Calculated properties

| compound | symmetry | case | functional | theoretical paramagnetic-phase band gap from dynamical mean-field theory [eV] | maximum persistent local magnetic moment along one axis in the paramagnetic state (DMFT) [Bohr magnetons] | maximum instantaneous local moment along a single axis (DMFT) [Bohr magnetons] |
|---|---|---|---|---|---|---|
| rhombohedral BaCo(SO$_4$)$_2$ | #148 | double counting: following, kelvin: 600 | PBEsol+DMFT at 600 K, paramagnetic | 5.7 | 2.90 | 2.91 |